{"compound": "Hf5 O3 Zr1", "space_group": "R3, #146", "method": "MACE-MPA-0 (machine-learned potential)", "shear modulus (Hill average) [GPa]": 66.46, "Young's modulus (Hill average) [GPa]": 175.2, "elastic constant C11 [GPa]": 271.5, "elastic constant C12 [GPa]": 137.6, "elastic constant C13 [GPa]": 106.1, "elastic constant C33 [GPa]": 218.5}